DFT results

[DFT-r2SCAN] orthorhombic V₈Ga in Fmmm: reflectance at a wavelength of 450 nm = 53 %, reflectance at a wavelength of 550 nm = 54 %, reflectance at a wavelength of 633 nm = 57 %, reflectance at a wavelength of 650 nm = 58 %
[r²SCAN+SOC] tetragonal SrCdIn₂Ge in I4mm: formation energy from the elements = -0.35 eV atom⁻¹